First-principles data

When SrV6O11 (Cc) is calculated with r²SCAN+U, the m<sub>n</sub>* at 21° to the bc-plane normal is 1.9 m0, the m<sub>e</sub>* (21° from [001]) is 5.7 m0 and the m<sub>e</sub>* along b is 6.6 m0.

When LiInPaBr<sub>6</sub> (P-31c) is calculated with r²SCAN+rVV10, the in-plane electron effective mass m*<sub>ab</sub> is 21 m0 and the electron effective mass along c is 42 m0.

We ran r²SCAN+U on Cs2RbUCl6 (Pmmn) and found that its electron effective mass along c is 0.52 m0, its conduction-band effective mass along a is 0.53 m0 and its m<sub>e</sub>* along b is 0.55 m0.

When InAlN2 (I-42d) is calculated with r2SCAN, the in-plane electron effective mass m*<sub>ab</sub> is 0.21 m0 and the electron effective mass along c is 0.21 m0.

We ran r²SCAN+rVV10 on Li2BaTiSe4 (I-42m) and found that its in-plane electron effective mass m*<sub>ab</sub> is 3.0 m0 and its electron effective mass along c is 2.2 m0.

We ran r2SCAN on RbKCl<sub>2</sub>F<sub>2</sub> (I4mm) and found that its in-plane electron effective mass m*<sub>ab</sub> is 4.8 m0 and its electron effective mass along c is 1.1 m0.

We ran r²SCAN+U+rVV10 on NiS<sub>2</sub>O<sub>6</sub> (R3) and found that its in-plane electron effective mass m*<sub>ab</sub> is 20 m0.

We ran r²SCAN+rVV10 on Ca<sub>2</sub>ZnSbP (P2<sub>1</sub>/m) and found that its m<sub>e</sub>* along b is 0.47 m0, its m<sub>n</sub>* at 8° to the bc-plane normal is 0.69 m0 and its m<sub>e</sub>* (8° from [001]) is 1.2 m0.

We ran r2SCAN on Rb<sub>2</sub>GaB<sub>5</sub>O<sub>10</sub>·4H<sub>2</sub>O (C222<sub>1</sub>) and found that its conduction-band effective mass along a is 0.56 m0, its m<sub>e</sub>* along b is 0.58 m0 and its electron effective mass along c is 0.62 m0.

We ran r²SCAN+rVV10 on Tl2NpGeS4 (P2/m) and found that its m<sub>e</sub>* along b is 2.6 m0 and its electron effective mass along c is 3.4 m0.

We ran r²SCAN+rVV10 on lecontite (NH<sub>4</sub>NaSO<sub>4</sub>·2H<sub>2</sub>O) and found that its conduction-band effective mass along a is 0.54 m0, its m<sub>e</sub>* along b is 0.55 m0 and its electron effective mass along c is 0.56 m0.

We ran r2SCAN on KNiNpS<sub>3</sub> (Cmcm) and found that its conduction-band effective mass along a is 3.3 m0 and its electron effective mass along c is 26 m0.

When RbTlCu<sub>2</sub>I<sub>4</sub> (I222) is calculated with r²SCAN+rVV10, the m<sub>e</sub>* along b is 1.8 m0, the conduction-band effective mass along a is 2.2 m0 and the electron effective mass along c is 5.6 m0.

We ran r²SCAN+rVV10 on Rb<sub>2</sub>C<sub>6</sub>O<sub>4</sub>Br<sub>2</sub>·2H<sub>2</sub>O (P2<sub>1</sub>/c) and found that its conduction-band effective mass along a is 4.2 m0.

We ran r²SCAN+rVV10 on KTlCl<sub>4</sub> (I4<sub>1</sub>/a) and found that its in-plane electron effective mass m*<sub>ab</sub> is 0.67 m0 and its electron effective mass along c is 0.91 m0.

When C<sub>19</sub>H<sub>38</sub>O<sub>7</sub> (P1) is calculated with r²SCAN+rVV10, the electron effective mass at 15° from the normal to the ac plane is 1.0 m0, the effective mass of electrons at an angle of 5° to the crystallographic a axis is 1.4 m0 and the conduction-band effective mass normal to the (001) plane is 37 m0.

We ran r2SCAN on Bi<sub>3</sub>RuO<sub>7</sub> (C222<sub>1</sub>) and found that its electron effective mass along c is 0.43 m0, its m<sub>e</sub>* along b is 0.79 m0 and its conduction-band effective mass along a is 1.6 m0.

We ran r2SCAN on K<sub>4</sub>BaSi<sub>3</sub>O<sub>9</sub> (Ama2) and found that its m<sub>e</sub>* along b is 0.48 m0, its conduction-band effective mass along a is 0.49 m0 and its electron effective mass along c is 0.50 m0.

When CaCuMg<sub>14</sub>O<sub>16</sub> (Pmmm) is calculated with r2SCAN, the conduction-band effective mass along a is 1.9 m0 and the m<sub>e</sub>* along b is 13 m0.

When RbTlS (Pnma) is calculated with r²SCAN+rVV10, the conduction-band effective mass along a is 0.27 m0, the m<sub>e</sub>* along b is 0.94 m0 and the electron effective mass along c is 6.6 m0.

We ran r²SCAN+U on K<sub>3</sub>Ni<sub>2</sub>SbO<sub>6</sub> (C2/m) and found that its effective mass of electrons at an angle of 4° to the normal of the ab plane is 0.50 m0 and its effective mass of electrons in the plane perpendicular to that direction is 0.40 m0.

When BiMnGaO<sub>5</sub> (Pbam) is calculated with r²SCAN+U, the conduction-band effective mass along a is 1.8 m0, the electron effective mass along c is 1.8 m0 and the m<sub>e</sub>* along b is 2.1 m0.

We ran r²SCAN+rVV10 on MnS<sub>2</sub> (R-3m) and found that its in-plane electron effective mass m*<sub>ab</sub> is 0.69 m0 and its electron effective mass along c is 36 m0.

We ran r²SCAN+rVV10 on C14H10F6N2 (P-1) and found that its m<sub>e</sub>* along b is 4.7 m0 and its m<sub>n</sub>* at 10° to the bc-plane normal is 21 m0.

We ran r²SCAN+U on K<sub>2</sub>Mn(SeO<sub>4</sub>)<sub>2</sub>·2H<sub>2</sub>O (P-1) and found that its effective mass of electrons at an angle of 4° to the crystallographic a axis is 0.52 m0, its effective mass m<sub>n</sub>* for electrons 17° away from [011] is 0.56 m0 and its effective mass m<sub>n</sub>* for electrons 5° away from [01−1] is 0.69 m0.

When In<sub>2</sub>ThSnTe<sub>4</sub> (P2/m) is calculated with r²SCAN+rVV10, the m<sub>e</sub>* along b is 0.41 m0, the [101]-direction electron mass is 2.2 m0 and the effective mass m<sub>n</sub>* for electrons 2° away from [10−1] is 35 m0.

We ran r2SCAN on Zn<sub>2</sub>MnPN<sub>4</sub> (I-42m) and found that its in-plane electron effective mass m*<sub>ab</sub> is 0.33 m0 and its electron effective mass along c is 1.8 m0.

When P<sub>2</sub>Se (P2<sub>1</sub>/m) is calculated with r²SCAN+rVV10, the m<sub>e</sub>* along b is 0.13 m0, the effective mass m<sub>n</sub>* for electrons 19° away from [10−1] is 0.42 m0 and the effective mass m<sub>n</sub>* for electrons 2° away from [101] is 0.60 m0.

We ran r²SCAN+rVV10 on HgCd<sub>2</sub>SeS<sub>2</sub> (Cmc2<sub>1</sub>) and found that its electron effective mass along c is 0.10 m0, its conduction-band effective mass along a is 0.10 m0 and its m<sub>e</sub>* along b is 0.11 m0.

When Nd<sub>3</sub>CoGaS<sub>7</sub> (P6<sub>3</sub>) is calculated with r2SCAN, the electron effective mass along c is 3.6 m0.

When FrLiSO3·2H2O (Cm) is calculated with r2SCAN, the m<sub>e</sub>* (4° from [001]) is 0.49 m0, the m<sub>e</sub>* along b is 0.93 m0 and the m<sub>n</sub>* at 4° to the bc-plane normal is 4.0 m0.

When andrémeyerite (BaFe<sub>2</sub>Si<sub>2</sub>O<sub>7</sub>) is calculated with r²SCAN+U, the m<sub>n</sub>* at 4° to the bc-plane normal is 0.46 m0 and the effective mass of electrons in the plane perpendicular to that direction is 0.52 m0.